DFT results

DFT-r2SCAN predicts that tetragonal Pd3MnSr2Sb4 in P-4m2 has a shear modulus G of 22.8 GPa, a Young's modulus E of 62.1 GPa, a transverse contraction ratio of 0.36, a ρ_calc of 7.24 g cm⁻³ and a B of 74.9 GPa.